## CdSiN$_{2}$ (Pna2$_{1}$, orthorhombic), boron incorporated on the silicon sublattice (B$_{\mathrm{Si}}$)
r2SCAN, against HSE06's band edges results
donor ionization energy: 2.25 eV
acceptor ionization energy ΔE$_{A}$ from the valence band edge: 0.85 eV
deepest defect energy level (above the VBM or below the CBM, whichever is closer): 0.85 eV

## GeSiS4 (I-4), Ni on Si's site
r2SCAN, against HSE06's band edges results
donor ionization energy: 3.05 eV
acceptor ionization energy ΔE$_{A}$ from the valence band edge: 1.41 eV
deepest defect energy level (above the VBM or below the CBM, whichever is closer): 1.41 eV

## Ca$_{3}$MgO$_{4}$ (Cmmm, orthorhombic), magnesium self-interstitial (Mg$_{\mathrm{i}}$)
r2SCAN, against HSE06's band edges results
donor ionization energy: 0.68 eV
deepest defect energy level (above the VBM or below the CBM, whichever is closer): 0.83 eV

## Ag2BeGeS4 (Pc), Ga on Ge's site
r2SCAN, against HSE06's band edges results
donor ionization energy: 2.59 eV
acceptor transition level of the dopant relative to the valence-band maximum: 0.13 eV
deepest defect energy level (above the VBM or below the CBM, whichever is closer): 0.13 eV

## Cu$_{2}$HgAl$_{2}$Te$_{5}$ (C222, orthorhombic), hydrogen interstitial defect (H$_{\mathrm{i}}$)
r2SCAN+rVV10, against HSE06's band edges results
donor ionization energy: 1.05 eV
acceptor ionization energy ΔE$_{A}$ from the valence band edge: 0.51 eV
deepest defect energy level (above the VBM or below the CBM, whichever is closer): 0.51 eV
formation energy of interstitial H⁺ with the Fermi level at the valence band maximum: 1.25 eV

## δ′-SrSiO$_{3}$, nitrogen incorporated on the oxygen sublattice (N$_{\mathrm{O}}$)
r2SCAN, against HSE06's band edges results
donor ionization energy: 5.34 eV
deepest defect energy level (above the VBM or below the CBM, whichever is closer): 2.23 eV
acceptor transition level of the dopant relative to the valence-band maximum: 2.23 eV

## keatite (SiO2) (P43212), Cr on Si's site
r2SCAN, against HSE06's band edges results
donor ionization energy: 5.49 eV
acceptor ionization energy ΔE$_{A}$ from the valence band edge: 4.98 eV
deepest defect energy level (above the VBM or below the CBM, whichever is closer): 2.59 eV
peak emission energy E$_{em}$ of the defect: 3.44 eV
classical capture barrier: 1.93 eV

## sinoite (Si$_{2}$ON$_{2}$), aluminum interstitial defect (Al$_{\mathrm{i}}$)
r2SCAN, against HSE06's band edges results
donor ionization energy: 1.81 eV
acceptor ionization energy ΔE$_{A}$ from the valence band edge: 4.80 eV
deepest defect energy level (above the VBM or below the CBM, whichever is closer): 2.74 eV